With r2SCAN+rVV10, we obtain for a film of ScS(100) on BaAu2P4(111) a d_min (film–substrate) of 2.61 Å and an interface dipole (ID) of -1.12 eV.

Calculations on Sr2ScO3Cl [P4/nmm] (+1.5% uniaxial strain along [110]) with DFT-r2SCAN yield a mean transverse strain ε_trans of -0.355 %.

Calculations on Br on Se's site in RuMo2Se4 [P-1] (site 2i at 0.28 0.79 0.78) with DFT-HSE06 yield a transition level ε(+1/0) measured from the VBM of 0.88 eV and a transition level ε(+1/0) measured down from the CBM of 0.03 eV.

Calculations on free holes in Ga3InO6 [Cm] with r2SCAN + SOC yield a Seebeck coefficient α for a doping density of 1e+18/cm³ at 900 K of 816 uV/K, a Seebeck coefficient α for a doping density of 1e+19/cm³ at 900 K of 617 uV/K, a Seebeck coefficient α for a doping density of 1e+20/cm³ at 900 K of 419 uV/K and a Seebeck coefficient α for a doping density of 1e+21/cm³ at 900 K of 224 uV/K.

Calculations on Mg4CsN2As [P4/mmm] with DFT-PBEsol yield a median optical transition energy E_med of 3.900 eV.

With r2SCAN+U shifted to the HSE06 gap, we obtain for SnNiLiO4 [Imma] a computed absorption edge offset above Eg of 0.33 eV, a direct absorption edge (α = 10 μm⁻¹) of 2.45 eV, a direct-transition absorption coefficient α(589 nm) of 0.00 per μm and an ideal solar cell efficiency for a 0.5 μm thick absorber with direct absorption only of 12.3 %.

Calculations on C12H10N2S2 [P21] with r2SCAN+rVV10 yield a G-modulus of 5.3 GPa, a modulus of elasticity of 13.8 GPa, a negative ratio of transverse to axial strain of 0.29, a ρ of 1.46 g/cc, a bulk modulus of 10.7 GPa and a universal anisotropy index (5G_V/GR + KV/KR − 6) of 2.6.

With DFT-r2SCAN, we obtain for Al5Sc [Cmmm] a volume-specific absorption cross-section σ_abs/V of a small sphere in H₂O (400–700 nm) of 8.0 μm²/μm³ and a volume-specific absorption cross-section σ_abs/V of a small sphere in H₂O (700–1350 nm) of 2.8 μm²/μm³.

With r2SCAN+rVV10 shifted to the HSE06 gap, we obtain for C4H11NO4 [Pca2_1] a direct absorption edge (α = 1 μm⁻¹) of 6.82 eV, a computed absorption edge offset above Eg of 0.12 eV, a direct absorption edge (α = 10 μm⁻¹) of 7.22 eV, a direct-transition absorption coefficient α(589 nm) of 0.00 per μm and an ideal solar cell efficiency for a 0.5 μm thick absorber with direct absorption only of 0.0 %.

Calculations on Al2AuAgTe4 [I-4] with r2SCAN+rVV10 yield an average phonon frequency of the Ag atoms of 82 1/cm, an average phonon frequency of the Au atoms of 50 1/cm, an average phonon frequency of the Al atoms of 278 1/cm and an average phonon frequency of the Te atoms of 113 1/cm.

Calculations on BiAg2RbCl6 [R3] with r2SCAN+rVV10 yield an average atomic basin volume of rubidium from Bader analysis of 28.3 Å3, an average atomic basin volume of silver from Bader analysis of 19.8 Å3, an average atomic basin volume of bismuth from Bader analysis of 21.3 Å3 and an average atomic basin volume of chlorine from Bader analysis of 31.0 Å3.

Calculations on CoMoTiHf [F-43m] with rev-vdW-DF2 yield a DOS near EF (about ±0.2 eV) of 0.935 states/eV per atom and a ⟨vF⟩ of 3.005 10⁵ m/s.